When Rb7CaLu6F27 (R3) is calculated with DFT (r2SCAN), the net moment per formula unit is 0.00 μB.

We ran WC on Sr2CrWO6 (Fm-3m) and found that its net moment per formula unit is 2.0 μB.

When BK3P2 (Immm) is calculated with DFT (PBE), the net moment per formula unit is 0.00 μB.

When Au2Ni3PdZn2 (Fmmm) is calculated with DFT (r2SCAN) (remark: another spin order may be lower), the net moment per formula unit is 1.30 μB.